First-principles data

Crystal  Space group  Case  Functional  Remark  Result
rhombohedral Na3Sn2ClF6  R-3c  Sb incorporated on the Sn sublattice (Sb_Sn)  r2SCAN with HSE06 band edges  -  number of unpaired electrons (q = +1) 0.00; number of unpaired electrons (q = 0) 1; number of unpaired electrons (q = -1) 0.00
cubic YAlF6  Fm-3m  Si incorporated on the Al sublattice (Si_Al)  r2SCAN with HSE06 band edges  -  number of unpaired electrons (q = +1) 0.00; number of unpaired electrons (q = 0) 1; number of unpaired electrons (q = -1) 0.00
c-BP  -  antisite B on the P sublattice (B_P)  r2SCAN with HSE06 band edges  further charges may be stable  number of unpaired electrons (q = 0) 0.00; number of unpaired electrons (q = -1) 1; number of unpaired electrons (q = -2) 0.00
cubic Mg2SiO4  Fd-3m  O monovacancy (V_O)  r2SCAN with HSE06 band edges  -  number of unpaired electrons (q = +2) 0.00; number of unpaired electrons (q = +1) 1; number of unpaired electrons (q = 0) 0.00; number of unpaired electrons (q = -1) 1